When BiAlPd<sub>4</sub>Y<sub>4</sub> (No. 83) is calculated with PET-OMAD-S (machine-learned potential), the volume of the conventional unit cell (10 atoms) is 213.1 Å³.
We ran r2SCAN meta-GGA on IrHf<sub>2</sub>Mg (No. 225) and found that its volume of the unit cell (16 atoms) is 296.5 Å³.
When C40 niobium disilicide is calculated with DFT (PBEsol), the unit cell volume (9 atoms) is 129.3 Å³ and the volume per atom is 14.37 Å³.
When MgZn7O8 (Cm) is calculated with SevenNet-l3i5 (machine-learned potential), the unit-cell volume is 396.5 Å³ and the number of formula units Z is 2.
We ran PET-OMat-S (machine-learned potential) on Pt<sub>3</sub>Rb<sub>2</sub>Se<sub>4</sub> (No. 69) and found that its cell volume V is 1056 Å³ and its number of formula units Z is 4.
When SbH (C2/m) is calculated with r²SCAN+rVV10, the unit cell volume (Z = 4) is 214.8 Å³.
When A-type yttrium(III) oxide is calculated with PET-OMat-S+D3(BJ) (machine-learned potential), the volume of the conventional unit cell (Z = 1) is 67.29 Å³ and the volume per atom is 13.46 Å³.
We ran DFT (PBE) on hexagonal close-packed aluminum and found that its volume of the unit cell is 33.17 Å³, its number of atoms in the cell is 2 and its volume per atom is 16.59 Å³.
We ran SevenNet-0+D3(BJ) (machine-learned potential) on Pb<sub>2</sub>SnSiO<sub>8</sub> (No. 35) and found that its volume of the conventional unit cell is 287.6 Å³ and its number of formula units Z is 2.
When Al<sub>2</sub>MnCaO<sub>6</sub> (No. 12) is calculated with r²SCAN+U+rVV10, the volume of the conventional unit cell is 225.4 Å³, the number of formula units Z is 2 and the volume per atom is 11.27 Å³.
We ran r2SCAN meta-GGA on lithium permanganate (No. 63) and found that its unit cell volume (Z = 4) is 285.1 Å³ and its volume per atom is 11.88 Å³.
We ran r²SCAN0 on In4SnSe4 (Pa-3) and found that its volume of the unit cell is 2115 Å³ and its number of formula units Z is 8.